Computed values

r²SCAN gives dicalcium diborate (space group #14) a mass-specific isochoric heat capacity at 298 K of 0.791 J g⁻¹ K⁻¹.
r2SCAN+rVV10 predicts that SbBO3 (space group #14) has a mass-specific isochoric heat capacity at 298 K of 0.452 J g⁻¹ K⁻¹.
r²SCAN predicts that LaY3S6 (space group P21/m) has a mass-specific isochoric heat capacity at 298 K of 0.385 J g⁻¹ K⁻¹.
r2SCAN+U predicts that CaV2(PO4)3 (space group C2) has a mass-specific isochoric heat capacity at 298 K of 0.690 J g⁻¹ K⁻¹.
r2SCAN+rVV10 predicts that the lanthanum gallium telluride LaGaTe2 (space group #11) has a mass-specific isochoric heat capacity at 298 K of 0.210 J g⁻¹ K⁻¹.
r2SCAN+rVV10 gives HfGeTe4 (space group Cmc21) a mass-specific isochoric heat capacity at 298 K of 0.190 J g⁻¹ K⁻¹.
r2SCAN+rVV10 predicts that Ag3SbTe3 (space group #148) has a mass-specific isochoric heat capacity at 298 K of 0.207 J g⁻¹ K⁻¹.
r²SCAN gives Ag2SiP2 (space group I-42d) a mass-specific isochoric heat capacity at 298 K of 0.360 J g⁻¹ K⁻¹.
r²SCAN predicts that strontium metatantalate (space group #123) has a mass-specific isochoric heat capacity at 298 K of 0.324 J g⁻¹ K⁻¹.
r2SCAN+rVV10 gives Sr3Te2Se (space group #71) a mass-specific isochoric heat capacity at 298 K of 0.245 J g⁻¹ K⁻¹.
r²SCAN gives lanthanum oxyselenide (space group #164) a mass-specific isochoric heat capacity at 298 K of 0.288 J g⁻¹ K⁻¹.
r2SCAN+rVV10 gives ordered MgTe0.25Se0.75 (space group #160) a mass-specific isochoric heat capacity at 298 K of 0.399 J g⁻¹ K⁻¹.
r2SCAN+U predicts that CaCoSi2O6 (space group C2/c) has a mass-specific isochoric heat capacity at 298 K of 0.671 J g⁻¹ K⁻¹.
r2SCAN+U gives lithium nickel dioxide (space group #12) a mass-specific isochoric heat capacity at 298 K of 0.766 J g⁻¹ K⁻¹.
r²SCAN gives the rubidium lithium gallium fluoride Rb2LiGaF6 (space group #166) a mass-specific isochoric heat capacity at 298 K of 0.602 J g⁻¹ K⁻¹.
r2SCAN+U predicts that SrVO(PO4) (space group C2/c) has a mass-specific isochoric heat capacity at 298 K of 0.558 J g⁻¹ K⁻¹.
r2SCAN+rVV10 predicts that uranyl metaborate (space group #15) has a mass-specific isochoric heat capacity at 298 K of 0.389 J g⁻¹ K⁻¹.
r2SCAN+U predicts that BaFeSn2F8 (space group P-1) has a mass-specific isochoric heat capacity at 298 K of 0.466 J g⁻¹ K⁻¹.
r²SCAN predicts that sinhalite (MgAlBO4) has a mass-specific isochoric heat capacity at 298 K of 0.822 J g⁻¹ K⁻¹.
r²SCAN predicts that CaCuSF (space group #129) has a mass-specific isochoric heat capacity at 298 K of 0.588 J g⁻¹ K⁻¹.
r²SCAN predicts that the lithium holmium oxide LiHoO2 (space group #14) has a mass-specific isochoric heat capacity at 298 K of 0.385 J g⁻¹ K⁻¹.